First-principles data

EAM (force field) gives orthorhombic TiCuAl in Imma, orthorhombic an atomic volume of 15.2 A^3/atom. HSE06 gives K2Sr2AsP in P-4m2 a calculated bandgap energy of 1.78 eV. r²SCAN predicts that hexagonal Sc3RuPd2Ga3 in P-62m, hexagonal has a Ru–Ga nearest-neighbor distance of 2.61 angstrom, a Pd–Ga nearest-neighbor distance of 2.68 angstrom and a Sc–Pd nearest-neighbor distance of 2.80 angstrom. PBEsol gives tetragonal ScCuOTe in P4/nmm, tetragonal a compression modulus of 91 GPa.